Calculated properties

- Mg4TiN4 (P-1), at 600 K: r²SCAN lattice component of thermal conductivity (κl) 6.3 W/m-K, isotopically pure lattice thermal conductivity 6.4 W/m-K, phonon thermal conductivity for a grain size of 100 nm 5.0 W/m-K, thermal diffusivity α (lattice only) 2.0 mm²/s, constant-volume volumetric heat capacity ρc_v 3.20 MJ/(m³ K), anharmonic phonon linewidth as a percentage of phonon frequency (weighted by heat capacity) 2.7
- silver indium tungsten oxide (P2/c, no. 13), point defect Sr(Ag): r2SCAN with HSE06 band edges (remark: further charges may be stable) unpaired electron number in the q = +1 state 0.00, unpaired electron number in the q = 0 state 1
- Y₆NiSn₂ (P6̄2m, no. 189): r²SCAN nearest-neighbour bond length d(Y–Ni) 2.84 Å, nearest-neighbour bond length d(Y–Sn) 3.25 Å
- BiSiTe₃ (P3̄1m, no. 162), free carriers (electrons): r2SCAN + SOC (remark: The undoped crystal's own electrons and holes change the coefficient by 10 μV/K or more up to 10¹⁸ per cm³ at 600 K and up to 10¹⁹ at 900 K, and the second set's often at heavier doping and lower temperature too. Those values hang on the gap, and on giving electrons and holes the same relaxation time. r2SCAN usually makes a gap too narrow. HSE06 gives these bands a gap of 0.34 eV) Seebeck coefficient S at T = 600 K and doping concentration 1e+18 cm⁻³ -220 uV/K, Seebeck coefficient S at T = 600 K and doping concentration 1e+19 cm⁻³ -200 uV/K, Seebeck coefficient S at T = 600 K and doping concentration 1e+20 cm⁻³ -103 uV/K
- La2PtAl (Amm2): PET-MAD-S 1.6 (machine-learned potential) enthalpy of formation -0.83 eV atom⁻¹
- BaZrWN4 (P21/m), (100) surface, 10.9 Å film: HSE12s computed electronic band gap 2.39 eV
- La2Si2O7 (P1), F on O's site, site 1a at 0.64 0.04 0.01, in the growth that favours it most: r2SCAN with HSE06 band edges (remark: further charges may be stable) formation energy (charge +1, Fermi level at VBM) -3.13 eV
- CdP2 (Pna21), Ge on P's site, site 4a at 0.12 0.44 0.35, in the growth that favours it most: r2SCAN with HSE06 band edges defect formation enthalpy with the Fermi energy at midgap 0.74 eV
- TlIn₄Br₅ (Immm, no. 71): r2SCAN+rVV10 Tl-site Vzz 0.25 ×10²¹ V/m², electric field gradient asymmetry η at the thallium nucleus 0.33
- Na3Li2SbO5 (C2/m): r²SCAN hole effective mass along b 2.2 m_0, m* of holes at 9° from the normal to (100) 19 m_0, hole eff. mass (9° from c) 32 m_0
- Mg₆Zn₅In (P2/m, no. 10): r²SCAN Bader partial charge averaged over Mg sites 1.53 e, Bader partial charge averaged over Zn sites -1.50 e, Bader partial charge averaged over In sites -1.66 e
- MgMnC₂O₆ (R3̄, no. 148), point defect V(C)⁰, periodic cell with 40 atoms: r²SCAN average nearest-neighbor outward relaxation at the defect site 0.339 Å, greatest distance moved by any host atom 0.454 Å
- FeCuC₅N₆O (I4mm, no. 107), under biaxial strain of -0.8% in the (110) plane: PBEsol net magnetic moment μ 0.07 μB per atom
- La₃MgN (Pm3̄m, no. 221): PBEsol modulus of rigidity 36 GPa, elastic modulus 90 GPa
- InGaAl₂O₆ (R3̄, no. 148): r²SCAN enthalpy of formation -2.49 eV atom⁻¹
- RbMnGaF₆ (P312, no. 149): r2SCAN+U modulus of rigidity 14.1 GPa, elastic modulus 37.4 GPa, transverse contraction ratio 0.33, crystal density 3.53 g/cm3, B 32.4 GPa, Ranganathan–Ostoja-Starzewski anisotropy index 1.2
- rucklidgeite (PbBi2Te4) (R-3m), holes: r2SCAN + SOC (remark: The undoped crystal's own electrons and holes change the coefficient by 10 μV/K or more up to 10¹⁹ per cm³ at 300 K, up to 10²⁰ at 600 K and up to 10²⁰ at 900 K, and the second set's often at heavier doping and lower temperature too. Those values hang on the gap, and on giving electrons and holes the same relaxation time. r2SCAN usually makes a gap too narrow. HSE06 gives these bands a gap of 0.11 eV) Seebeck coefficient S at T = 900 K and doping concentration 1e+18 cm⁻³ 46 uV/K, Seebeck coefficient S at T = 900 K and doping concentration 1e+19 cm⁻³ 71 uV/K, Seebeck coefficient S at T = 900 K and doping concentration 1e+20 cm⁻³ 186 uV/K
- C₁₈H₁₄Br₄N₂O₆ (P1̄, no. 2): HSE06 computed minimum direct band gap 2.96 eV, computed band gap including spin-orbit coupling 2.92 eV
- NbNi₂B₄ (Immm, no. 71): r²SCAN Bader volume averaged over Nb sites 10.6 Å3, Bader volume averaged over Ni sites 9.7 Å3, Bader volume averaged over B sites 7.6 Å3
- Al₅As₃Sb₂ (Cm, no. 8), (010) surface, t_film = 6.2 Å: MS2 surface EA 4.97 eV
- Ca₂Pt₇AlAs₃ (I4̄m2, no. 119): r²SCAN DOS at EF with SOC 0.30 per eV per atom
- Sr₃BiO₆ (R3̄, no. 148): r²SCAN electronic density of states at the Fermi level N(EF) 0.63 per eV per atom
- Bi₃Al₅O₁₂ (Ia3̄d, no. 230): HSE06 ion-clamped dielectric constant 4.38, optical refractive index 2.09, Δn 0.000, reflectance in the transparent region below the gap 0.125, electronic dipole polarizability 29.2 Å³ per formula unit
- CoMnN₂ (R3m, no. 160): r²SCAN enthalpy of formation -0.19 eV atom⁻¹
- NaFe₃(SO₄)₂(OH)₆ (C2, no. 5), point defect V(O)⁰, Wyckoff 4c, x = 0.1, y = 0.48, z = 0.4, oxygen-rich: r2SCAN+U formation energy 3.03 eV
- ScZr2P2 (P4/mbm): r²SCAN interband imaginary permittivity ε″ at 3 eV 15, interband imaginary permittivity ε″ at 5 eV 11
- SmBiW₂O₉ (Pnma, no. 62), at the r²SCAN equilibrium geometry: r2SCANh (remark: 4f levels left out) computed electronic band gap 4.28 eV
- C₁₄H₁₈N₁₂NiO₈ (P1̄, no. 2): r2SCAN+rVV10 Bader volume averaged over Ni sites 8.8 Å3, Bader volume averaged over C sites 8.2 Å3, Bader volume averaged over O sites 17.2 Å3, Bader volume averaged over N sites 13.2 Å3, Bader volume averaged over H sites 3.9 Å3
- TiZn₂Al (P4/mmm, no. 123), (111) surface: r²SCAN surface energy σ 1.84 J/m2
- cubic GeTe(110) on tetragonal Pr₂O₂Te(103): r2SCAN+rVV10 ideal work of separation 0.50 J/m2, shortest interatomic distance across the interface 2.84 Å, interface dipole (ID) 0.63 eV
- amorphous Ta73Al27 oxide: r2SCAN+rVV10 (remark: a learned potential made the glass; this method failed its lab check; its conductivities tend to be low) Allen–Feldman thermal conductivity κAF at T = 600 K 0.813 W/m-K
- aluminium monoselenide (P6̄m2, no. 187): r2SCAN+rVV10 and r2SCAN electron–LO-phonon coupling constant αe 0.595, e⁻ polaron binding energy 25 meV, polaron-renormalized electron effective mass 0.80 m_0, Fröhlich α (holes) 0.695, E_bind of the hole polaron 30 meV, polaron-renormalized hole effective mass 0.68 m_0